Simulation summary

[r2SCAN] intermetallic Y5AuGa4 (P4/mmm, tetragonal): E_above_hull = 104 meV/atom, cohesive energy per atom = 4.24 eV/atom, total density of states (TDOS) at EF = 0.44 per eV per atom, band-structure Sommerfeld coefficient γ_band = 10.4 mJ/(mol K²), calculated density = 6.70 g/cm^3, formation enthalpy with spin-orbit coupling = -0.705 eV/atom
[r2SCAN] ZrGeAs (P4/nmm, tetragonal): E_above_hull = 73 meV/atom, cohesive energy per atom = 4.96 eV/atom, total density of states (TDOS) at EF = 0.30 per eV per atom, band-structure Sommerfeld coefficient γ_band = 2.16 mJ/(mol K²), calculated density = 6.98 g/cm^3
[r2SCAN] BeGaAlSe4 (beryllium gallium aluminum selenide) (I-4, tetragonal): Cv(50 K) = 44.8 J/(mol K), Cv(100 K) = 91.7 J/(mol K), Cv(200 K) = 137.2 J/(mol K), Cv(298 K) = 154.7 J/(mol K), Cv(600 K) = 169.4 J/(mol K), Cv(1000 K) = 172.9 J/(mol K)
[PBEsol+DMFT] Pt3Ni, (100) film, about 8 Å thick, with V for the outermost Ni: Sommerfeld coefficient γ = 15.480 mJ/(mol K²)
[r2SCAN] Ba6ZnRu2O12 (barium zinc ruthenium oxide) (C2/m, monoclinic): Cv(50 K) = 105 J/(mol K), Cv(100 K) = 235 J/(mol K), Cv(200 K) = 380 J/(mol K), Cv(298 K) = 443 J/(mol K), Cv(600 K) = 500 J/(mol K), Cv(1000 K) = 514 J/(mol K)
[r2SCAN] Li3AmS3 (R-3): E_above_hull = 32 meV/atom, cohesive energy per atom = 3.93 eV/atom, total density of states (TDOS) at EF = 0.21 per eV per atom, band-structure Sommerfeld coefficient γ_band = 3.50 mJ/(mol K²), calculated density = 4.26 g/cm^3, formation enthalpy with spin-orbit coupling = -1.674 eV/atom
[PBEsol+DMFT] Ti3C2Ga MAX phase: Sommerfeld coefficient γ = 4.860 mJ/(mol K²)
[PBEsol+DMFT] Hf3Ti3CoSeS (P-6, hexagonal), -0.8% (0001) biaxial strain: Sommerfeld coefficient γ = 14.094 mJ/(mol K²)